Calculated properties

* Cu₆NbVSe₈ [P4̄2m, no. 111]: r²SCAN unit cell volume 355.4 Å³, number of atoms in the cell 16, volume per atom 22.21 Å³
* thulium antimonide (TmSb) [Fm3̄m, no. 225]: r2SCAN+rVV10 unit cell volume (Z = 4) 224.7 Å³
* AlCu [Pm3̄m, no. 221]: GGA-PBE unit cell volume 26.79 Å³, number of atoms in the cell 2, volume per atom 13.39 Å³
* BaMg2N2 [P-3m1]: r²SCAN unit cell volume 78.55 Å³, number of atoms in the cell 5
* BaSrZrTiO₆ [Pmmm, no. 47]: MACE-MPA-0+D3(BJ) (machine-learned potential) unit cell volume 136.1 Å³, number of formula units Z 1, volume per atom 13.61 Å³
* V2O3F4 [Cc]: r2SCAN+U unit cell volume (Z = 4) 543.6 Å³
* Ta₇Nb₈C₁₆Bi [P1̄, no. 2]: r²SCAN unit cell volume (Z = 1) 368.3 Å³
* Mg₂Hg₂STe₃ [R3m, no. 160]: MACE-MPA-0 (machine-learned potential) unit cell volume (hexagonal axes, 24 atoms) 799.1 Å³